r²SCAN run on Pd8Ge (space group Cmmm) finished: magnetic moment per atom = 0.00 μ_B/atom
r²SCAN run on MgAlF6 (space group Fm-3m) finished: magnetic moment per atom = 0.12 μ_B/atom